Compound & Symmetry & Theory & Result \\
\hline
Ag2CuAl6 & P-3m1 & rVV10 & unit-cell volume 164.4 Å³; number of atoms in the cell 9; volume per atom 18.27 Å³ \\
SnSe$_{2}$ & P2$_{1}$ & PBEsol & unit-cell volume (Z = 4) 376.1 Å³ \\